Computed values

Within r²SCAN, NdMgCu4 [F-43m] is found to have an elastic constant C11 of 138 GPa, an elastic constant C12 of 73.8 GPa and an elastic constant C44 of 47.4 GPa.
Within r²SCAN, Ca2CuTeO6 [P2_1/c] is found to have a rate of change of the band gap with pressure of -11.0 meV/GPa, a calculated volume deformation potential of the band gap a_V of 1.51 eV, a calculated dE_g^dir/d ln V of 1.51 eV, a fractional change in magnetic moment per fractional change in volume of -0.05 and a hydrostatic bulk modulus of 137 GPa.
LaAuTe2 [C2/m] was studied in GGA-PBEsol, where its lowest zone-centre optic mode frequency (negative when imaginary) equals -33.55 cm^-1.
Within HSE, Hf4PtAg [P4/mmm] is found to have a calculated E_g of 0.0 eV.
Within HSE06 with spin–orbit coupling, holes in Ca2Zr3O8 [C2/m] is found to have a thermopower at 900 K for a doping level of 1e+18 cm⁻³ of 836 μV/K, a thermopower at 900 K for a doping level of 1e+19 cm⁻³ of 637 μV/K, a thermopower at 900 K for a doping level of 1e+20 cm⁻³ of 439 μV/K and a thermopower at 900 K for a doping level of 1e+21 cm⁻³ of 240 μV/K.
Within r2SCAN+rVV10, K4CeSm3S8 [R-3m] is found to have a conduction-band effective mass parallel to the ab plane of 0.62 m₀ and an electron effective mass m_e* along the c direction of 0.78 m₀.
Within BLYP, Pt6CuSb [I4/mmm] is found to have a mean density of states in a window of roughly ±0.4 eV centred on E_F of 0.722 states/eV per atom.
A (100)-oriented surface of Sc2Ni2In [P4/mbm] (terminated by Sc over Ni) was studied in r²SCAN, where its E_surf equals 1.6 J/m^2.
Within HSE, full-Heusler NbFe2Al (+1% biaxial strain in the (110) plane) is found to have a calculated E_g of 1.0 eV.
CoPd12Zn3 [P4/mmm] was studied in r²SCAN, where its net magnetization equals 0.17 T and its spin polarization at the Fermi level equals -22 %.
Im-3m K(100) on F-43m GaP(100), fit 2 was studied in r2SCAN+rVV10, where its minimum atom–atom distance between film and substrate equals 3.11 angstrom and its interface dipole barrier equals -3.32 eV.
Within r2SCAN+rVV10, BaAg2GeSe3S [P1] (remark: without LO-TO splitting) is found to have an ω_max(Γ) of 373 cm^-1.
Within r2SCAN with spin–orbit coupling, holes in CsCu3O2 [P-3m1] is found to have a thermopower at 900 K for a doping level of 1e+18 cm⁻³ of 762 μV/K, a thermopower at 900 K for a doping level of 1e+19 cm⁻³ of 563 μV/K, a thermopower at 900 K for a doping level of 1e+20 cm⁻³ of 366 μV/K and a thermopower at 900 K for a doping level of 1e+21 cm⁻³ of 177 μV/K.
ScBe4Al [F-43m] was studied in r²SCAN, where its modulus of rigidity equals 42.7 GPa and its Young's modulus equals 113 GPa.
Ca2Ir3As [R-3m] was studied in GGA-PBEsol, where its bulk modulus B_0 equals 158 GPa.
Within HSE, WAlO4 [C2/m] (-2% biaxial strain in the (001) plane) is found to have a lowest zone-centre optic mode frequency (negative when imaginary) of 159.7 cm^-1.